triclinic C$_{14}$H$_{15}$Cl$_{2}$NS (space group P$\bar{1}$)
functional: r2SCAN+rVV10
computed VBM–CBM gap: 3.58 eV

rhombohedral K$_{2}$Mg(SeO$_{3}$)$_{2}$ (space group R$\bar{3}$m)
functional: DFT-HSE06
computed VBM–CBM gap: 6.08 eV

triclinic Tl$_{2}$PbVCl$_{6}$ (space group P$\bar{1}$)
functional: DFT-HSE06
computed VBM–CBM gap: 3.15 eV

K3Al2SbTe3 (space group C2)
functional: HSE06+D3
computed VBM–CBM gap: 2.27 eV

hexagonal Zr$_{6}$AuSn$_{2}$ (space group P$\bar{6}$2m)
functional: DFT-r2SCAN
computed VBM–CBM gap: 0.00 eV

monoclinic Mn$_{2}$FeSe$_{4}$ (space group C2/m)
functional: DFT-HSE06
computed VBM–CBM gap: 0.00 eV

Y6RuSn2 (space group P-62m)
functional: DFT-r2SCAN
computed VBM–CBM gap: 0.00 eV

rock-salt sodium iodide
functional: HSE06+D3
computed VBM–CBM gap: 4.95 eV
measured: band gap 5.9 eV (rock salt, mostly low-temperature values)

monoclinic Bi$_{2}$Si$_{2}$O$_{7}$ (space group C2/m), +1% biaxial strain in the (001) plane, other dimensions held
functional: DFT-r2SCAN
computed VBM–CBM gap: 2.66 eV

ε-FeSi (space group P213)
functional: DFT-HSE06
computed VBM–CBM gap: 1.47 eV
measured: band gap 0.04 eV (approximate value, correlation-induced gap)

triclinic Cu$_{2}$ZnGeTe$_{2}$Se$_{2}$ (space group P1)
functional: DFT (LDA)
computed VBM–CBM gap: 0.00 eV

NaGeN (space group P63mc)
functional: DFT-HSE06
computed VBM–CBM gap: 2.66 eV